Simulation summary

Calculations on Bi$_4$Sn$_3$Te$_4$ [R$\bar{3}$m] with r2SCAN+rVV10 yield a unit cell volume (hexagonal axes) of 1089 Å³ and a number of atoms in the cell of 33.